a (112̄0)-oriented GaAlP₂ surface (space group R3̄m, No. 166) (5.8 Å thick) was studied in PBEsol, where its specific surface energy equals 1.04 J/m^2.

NbAgAu₄ (space group P4/mmm, No. 123) was studied in r2SCAN, where its second-order elastic constant C11 equals 179 GPa, its second-order elastic constant C12 equals 124 GPa, its second-order elastic constant C13 equals 144 GPa, its second-order elastic constant C33 equals 173 GPa, its second-order elastic constant C44 equals 49.0 GPa and its second-order elastic constant C66 equals 30.6 GPa.

C16H17N5O2 (space group Cc) was studied in r2SCAN+rVV10, where its effective electron mass in the b direction equals 5.9 mₑ, its effective electron mass at 8° to the a direction equals 8.4 mₑ and its electron mass 8° off the ab-plane normal equals 16 mₑ.

Within r2SCAN+rVV10, NiSi₂(111) grown on BAs(110) (remark: this method failed a lab check: work of separation) is found to have a work of separation W_sep of 1.69 J/m^2.